DFT results

Ba2NH [R-3m] | r2SCAN+rVV10 | formation energy -0.7 eV per atom
ZrO2 [I4/m] | r2SCAN | formation energy -3.6 eV per atom [lab value: ZrO2 (phase not stated): formation enthalpy -1100 kJ/mol (298 K)]
nantokite (CuCl) | r2SCAN+rVV10 | formation energy -0.6 eV per atom [lab value: formation enthalpy -137.2 kJ/mol (nantokite, 298 K)]
Rb2TlSn3F9 [P31m] | PBEsol | formation energy -2.3 eV per atom